r²SCAN+rVV10 run on Pb1 S4 Ta2 (space group R32) finished: total spin moment = 0.00 μB per formula unit
PBE run on Cu1 In3 Ti5 (space group P63/mcm) finished: total spin moment = 1.29 μB per formula unit
r²SCAN+rVV10 run on monoclinic CoSb2 finished: total spin moment = 0.00 μB per formula unit
r²SCAN run on C1 O1 Y2 (space group R-3m) finished: total spin moment = 0.00 μB per formula unit
LDA+U run on Al1 I6 Ti1 (space group R3) (remark: another spin order may be lower) finished: total spin moment = 1.00 μB per formula unit
PBEsol run on BaCaMgN2 (space group P3m1) finished: total spin moment = 0.00 μB per formula unit
r²SCAN+rVV10 run on BeZr6Cl12 (space group R-3) finished: total spin moment = 0.00 μB per formula unit
vdW-DF2 run on KV4O10 (space group Cmcm) finished: total spin moment = 1.00 μB per formula unit